First-principles data

With r²SCAN, we obtain for VNi2Zn [P4/mmm] a shear modulus of 87.7 GPa, a Young's modulus of 229 GPa, a Poisson ratio of 0.30, a density of 8.38 g/cm³, a hydrostatic bulk modulus of 195 GPa and a universal anisotropy index of 1.2.
With HSE06, we obtain for Lu2Ti2O5Se2 [I4/mmm] a computed band gap of 1.2 eV.